SrAuSn2 (P21/m) by r2SCAN → interband part of Im ε(ω) at a photon energy of 0.5 eV 46, interband part of Im ε(ω) at a photon energy of 0.75 eV 33, interband part of Im ε(ω) at a photon energy of 1 eV 22, interband part of Im ε(ω) at a photon energy of 1.25 eV 17, interband part of Im ε(ω) at a photon energy of 1.5 eV 14, interband part of Im ε(ω) at a photon energy of 2 eV 15
Ca2AgZn3Ge4 (P-4m2) by r2SCAN → interband part of Im ε(ω) at a photon energy of 3 eV 19, interband part of Im ε(ω) at a photon energy of 5 eV 6.8
Sc2IrGa3 (P63/mmc) by r2SCAN → interband part of Im ε(ω) at a photon energy of 0.5 eV 8.6, interband part of Im ε(ω) at a photon energy of 0.75 eV 35, interband part of Im ε(ω) at a photon energy of 1 eV 37, interband part of Im ε(ω) at a photon energy of 1.25 eV 30, interband part of Im ε(ω) at a photon energy of 1.5 eV 24, interband part of Im ε(ω) at a photon energy of 2 eV 21
BaCuSb3 (Cmcm) by r2SCAN+rVV10 → interband part of Im ε(ω) at a photon energy of 0.5 eV 41, interband part of Im ε(ω) at a photon energy of 0.75 eV 26, interband part of Im ε(ω) at a photon energy of 1 eV 17, interband part of Im ε(ω) at a photon energy of 1.25 eV 20, interband part of Im ε(ω) at a photon energy of 1.5 eV 19, interband part of Im ε(ω) at a photon energy of 2 eV 15
La8CoNiRh2 (Cmmm) by r2SCAN → interband part of Im ε(ω) at a photon energy of 3 eV 13, interband part of Im ε(ω) at a photon energy of 5 eV 5.5
PdPt2Ag6 (C2/m) by r2SCAN → interband part of Im ε(ω) at a photon energy of 0.5 eV 55, interband part of Im ε(ω) at a photon energy of 0.75 eV 30, interband part of Im ε(ω) at a photon energy of 1 eV 24, interband part of Im ε(ω) at a photon energy of 1.25 eV 21, interband part of Im ε(ω) at a photon energy of 1.5 eV 16, interband part of Im ε(ω) at a photon energy of 2 eV 16
YAg2Si2 (I4/mmm) by r2SCAN → interband part of Im ε(ω) at a photon energy of 0.5 eV 9.0, interband part of Im ε(ω) at a photon energy of 0.75 eV 40, interband part of Im ε(ω) at a photon energy of 1 eV 36, interband part of Im ε(ω) at a photon energy of 1.25 eV 19, interband part of Im ε(ω) at a photon energy of 1.5 eV 16, interband part of Im ε(ω) at a photon energy of 2 eV 15
YMg2Ga2 (I4/mmm) by r2SCAN → interband part of Im ε(ω) at a photon energy of 0.5 eV 58, interband part of Im ε(ω) at a photon energy of 0.75 eV 50, interband part of Im ε(ω) at a photon energy of 1 eV 35, interband part of Im ε(ω) at a photon energy of 1.25 eV 34, interband part of Im ε(ω) at a photon energy of 1.5 eV 32, interband part of Im ε(ω) at a photon energy of 2 eV 17
MgAgSn2 (P4/mmm) by r2SCAN → interband part of Im ε(ω) at a photon energy of 3 eV 11, interband part of Im ε(ω) at a photon energy of 5 eV 3.0
Sc2Pt9Zn (P4/mmm) by r2SCAN → interband part of Im ε(ω) at a photon energy of 3 eV 18, interband part of Im ε(ω) at a photon energy of 5 eV 8.6
Ti2Pt9Ga (P4/mmm) by r2SCAN → interband part of Im ε(ω) at a photon energy of 0.5 eV 19, interband part of Im ε(ω) at a photon energy of 0.75 eV 36, interband part of Im ε(ω) at a photon energy of 1 eV 47, interband part of Im ε(ω) at a photon energy of 1.25 eV 39, interband part of Im ε(ω) at a photon energy of 1.5 eV 34, interband part of Im ε(ω) at a photon energy of 2 eV 40
Cu3TeS2 (C2/m) by r2SCAN → interband part of Im ε(ω) at a photon energy of 3 eV 3.1, interband part of Im ε(ω) at a photon energy of 5 eV 8.5